First-principles data

* PdCd2 (space group I4/mcm): WC unit cell volume (Z = 4) 227.6 Å³
* orthorhombic CsSiBO4 (space group Pna21, No. 33): DFT-r2SCAN unit-cell volume (Z = 4) 376.3 Å³
* tetragonal Sn2Au2Li3 (space group P-4m2, No. 115): DFT-r2SCAN unit cell volume 131.5 Å³, number of formula units Z 1
* orthorhombic PbHgTb (space group Cmmm, No. 65): DFT-r2SCAN conventional cell volume (12 atoms) 316.2 Å³
* monoclinic SnCa2Ba4GeTe8 (space group C2/m, No. 12): DFT-r2SCAN unit cell volume 1197 Å³, number of atoms in the cell 32
* trigonal GaInAs2 (space group P3m1, No. 156): DFT-PBE unit cell volume 213.7 Å³, number of atoms in the cell 8, volume per atom 26.71 Å³
* L12 Rh3Ta: rSCAN cell volume V (4 atoms) 58.11 Å³
* monoclinic NiAg2Br6 (space group P21/c, No. 14): r2SCAN+U+rVV10 unit cell volume (Z = 2) 469.1 Å³
* monoclinic Ni3CoMo4Ge4 (space group Pm, No. 6): PET-OMat-S (machine-learned potential) volume of the unit cell 163.0 Å³, number of formula units Z 1
* GaMo2C MAX phase (space group P63/mmc, No. 194): TM volume of the conventional unit cell (Z = 2) 104.9 Å³
* CoTe (space group P63/mmc): SevenNet-0 (machine-learned potential) unit cell volume (Z = 2) 70.03 Å³
* rhombohedral Pd2RuSi4 (space group R-3m, No. 166): DFT-r2SCAN unit-cell volume (hexagonal axes) 324.6 Å³, number of formula units Z 3
* rhombohedral Ga2YLaO6 (space group R32, No. 155): PET-OMat-S (machine-learned potential) unit cell volume (hexagonal axes, Z = 3) 354.1 Å³
* monoclinic V2CsBr6 (space group C2/m, No. 12): r2SCAN+U+rVV10 cell volume V 627.1 Å³, number of formula units Z 2, volume per atom 34.84 Å³
* monoclinic Cd11Hg12SrO24 (space group C2/m, No. 12): r2SCANh volume of the conventional unit cell 1569 Å³, number of atoms in the cell 96
* tetragonal Ni3Fe2Ru (space group P4/mmm, No. 123): PET-OMat-S (machine-learned potential) unit cell volume 70.01 Å³, number of formula units Z 1, volume per atom 11.67 Å³
* cubic Laves phase Rh2La: optB88-vdW unit cell volume (24 atoms) 455.3 Å³, volume per atom 18.97 Å³
* monoclinic RuZrSi (space group P21/m, No. 11): PET-MAD-S 1.6 (machine-learned potential) unit cell volume 288.5 Å³, number of formula units Z 6
* Au4C6Se5S (space group P1): DFT-PBEsol cell volume 301.2 Å³, number of formula units Z 1, volume per atom 18.83 Å³
* cubic AgLi3Cl4 (space group P-43m, No. 215): DFT-r2SCAN unit-cell volume (8 atoms) 176.0 Å³
* monoclinic Ir2Rh2Si3As (space group P21/c, No. 14): DFT-r2SCAN unit cell volume (32 atoms) 462.1 Å³, volume per atom 14.44 Å³
* rhombohedral Ge5Si3 (space group R3m, No. 160): DFT (LDA) volume of the conventional unit cell (hexagonal axes, 24 atoms) 518.2 Å³
* orthorhombic Li2SiS3 (space group Cmc21, No. 36): r2SCAN+rVV10 cell volume 462.7 Å³, number of atoms in the cell 24, volume per atom 19.28 Å³
* Hg5S4Te (space group P3m1): MACE-MPA-0 (machine-learned potential) unit cell volume 581.3 Å³, number of atoms in the cell 20
* rock-salt LuS (space group Fm-3m, No. 225): PET-OMAD-S (machine-learned potential) unit cell volume (Z = 4) 150.1 Å³
* orthorhombic MoTiNb2 (space group Cmm2, No. 35): MACE-MPA-0 (machine-learned potential) unit cell volume 138.3 Å³, number of formula units Z 2
* orthorhombic ZnMg2CdTe4 (space group Pmm2, No. 25): DFT-r2SCAN cell volume (8 atoms) 261.8 Å³
* trigonal Zn3CdS2Te2 (space group P3m1, No. 156): DFT-r2SCAN volume of the unit cell 201.7 Å³, number of formula units Z 1, volume per atom 25.21 Å³
* trigonal Cr3AgYO8 (space group P3m1, No. 156): PBE+U unit-cell volume 160.4 Å³, number of formula units Z 1
* V2TiGa2 (space group P4/mbm): DFT-PBEsol unit-cell volume (10 atoms) 144.1 Å³
* monoclinic VTi3Zr2N8 (space group Cm, No. 8): DFT-r2SCAN unit cell volume 285.4 Å³, number of atoms in the cell 28
* GaAl2P3 (space group P3m1): LAK unit cell volume (Z = 1) 125.1 Å³